Calculated properties

PrMn2O5 [Pbam]; r²SCAN+U; closest Mn–O contact distance 1.88 Å; closest Pr–O contact distance 2.41 Å
Sn<sub>6</sub>Te<sub>3</sub>SeS<sub>2</sub> [C2/m]; r²SCAN+rVV10; closest Sn–S contact distance 2.92 Å; closest Sn–Se contact distance 2.99 Å; closest Sn–Te contact distance 3.10 Å
Sr<sub>3</sub>Pd<sub>2</sub>Ag<sub>2</sub>Ge<sub>4</sub> [Immm]; r²SCAN; shortest Ge–Ge distance 2.45 Å; closest Pd–Ge contact distance 2.51 Å; closest Ag–Ge contact distance 2.59 Å; closest Sr–Ag contact distance 3.36 Å; closest Sr–Pd contact distance 3.36 Å
NbNiSe<sub>3</sub> [P2<sub>1</sub>/m]; r²SCAN+rVV10; closest Ni–Se contact distance 2.29 Å; closest Nb–Se contact distance 2.47 Å
Na2Ni3Cl8 [R-3m]; r²SCAN+U; closest Ni–Cl contact distance 2.42 Å; closest Na–Cl contact distance 2.77 Å
Zr<sub>2</sub>Be<sub>2</sub>Zn [Cmmm]; r²SCAN; shortest Be–Be distance 2.21 Å; closest Be–Zn contact distance 2.54 Å; closest Zr–Be contact distance 2.64 Å
BaPt<sub>5</sub>Sn<sub>2</sub> [Immm]; r²SCAN; closest Pt–Sn contact distance 2.62 Å; closest Ba–Pt contact distance 3.42 Å
MgIn<sub>5</sub>Sn<sub>4</sub> [P4/mmm]; r²SCAN; closest Mg–Sn contact distance 3.06 Å; shortest In–In distance 3.14 Å; closest In–Sn contact distance 3.22 Å